Computed values

1. tetragonal MgAl₂Te₄ [I4̄, No. 82]: DFT-LDA mean atomic volume 31.0 Å^3/atom
2. YbOSe [P4/nmm]: r2SCAN meta-GGA mean atomic volume 19.2 Å^3/atom
3. V2TiWS8 [Pmm2]: r2SCAN+D3(BJ) mean atomic volume 17.9 Å^3/atom
4. tetragonal YPd₅Al₂ [I4/mmm, No. 139]: DFT (PBEsol) mean atomic volume 15.4 Å^3/atom